Calculations on tetragonal AlNiRuMo (space group P4mm) with DFT-PBEsol yield a lowest ω_opt(Γ) (< 0 if imaginary) of 158.4 1/cm.

Calculations on orthorhombic InCdPS (space group Pmn21) with DD-r2SCANH with spin-orbit coupling yield an Eg^dir − Eg (DD-r2SCANH) of 0.00 eV.

Calculations on trigonal Ti2PoO6 (space group P-31m) with r2SCAN+rVV10 yield a volume of 11.8 Å3/atom.

With DFT-r2SCAN, we obtain for monoclinic SrRb2GeO4 (space group P21/m) a total magnetic moment per atom of 0.00 μB/atom.

Calculations on NaSnI3 (space group Cm) with r2SCAN+rVV10 yield a volume of 38.3 Å3/atom.

Calculations on sinoite (disilicon dinitride oxide) (uniaxial strain ε = +2% along [010]) with PBE0@PBE yield a calculated smallest direct gap of 7.208 eV.

With DFT-PBE, we obtain for orthorhombic TaZn2N3 (space group Cmc21) a total magnetic moment per atom of 0.00 μB/atom.

With DFT-r2SCAN, we obtain for hexagonal Al3MnZr5 (space group P63/mcm) a crystallographic density Dx of 5.48 g/cm3, a cohesion energy of 5.07 eV per atom and an electronic DOS g(EF) of 0.764 per eV per atom.

With DFT-PBE, we obtain for hexagonal diplatinum silicide a crystallographic density Dx of 15.56 g/cm3, an energy relative to the most stable decomposition products of 99 meV per atom, a cohesion energy of 5.83 eV per atom and an electronic DOS g(EF) of 0.20 per eV per atom. Measurements on it find a density of 16.271 g/cm³ (β, Fe2P type, X-ray density).

With DFT-r2SCAN, we obtain for BaTc2P2 (space group I4/mmm) a crystallographic density Dx of 6.43 g/cm3, an energy relative to the most stable decomposition products of 53 meV per atom, a cohesion energy of 5.15 eV per atom and an electronic DOS g(EF) of 0.64 per eV per atom.

Calculations on trigonal TlScS2O8 (space group P-3m1) with r2SCAN+rVV10 yield a volume of 15.4 Å3/atom.

With DFT-r2SCAN, we obtain for monoclinic AlLa2Cu3O6 (space group C2/m) (remark: doubtful) a conduction-band effective mass of 0.92 m_e.